DFT results

Calculations on burpalite (CaF₂Na₂O₇Si₂Zr) with DFT (r2SCAN) yield a unit cell volume of 765.0 Å³ and a number of formula units Z of 4.